Simulation summary

Ca2O3Sc (Immm) | r2SCAN meta-GGA | average Bader volume of Ca: 11.4 Å^3 | average Bader volume of Sc: 10.0 Å^3 | average Bader volume of O: 14.3 Å^3
Gd2AlSiI2 (P3m1) | r2SCAN+rVV10 | average Bader volume of Gd: 19.1 Å^3 | average Bader volume of Al: 13.6 Å^3 | average Bader volume of Si: 31.2 Å^3 | average Bader volume of I: 44.7 Å^3
VCrPt3 (C2/c) | r2SCAN meta-GGA | average Bader volume of V: 9.6 Å^3 | average Bader volume of Cr: 10.0 Å^3 | average Bader volume of Pt: 17.8 Å^3
Ba3BiPd (P21/m) | r2SCAN+rVV10 | average Bader volume of Ba: 35.6 Å^3 | average Bader volume of Pd: 42.9 Å^3 | average Bader volume of Bi: 60.4 Å^3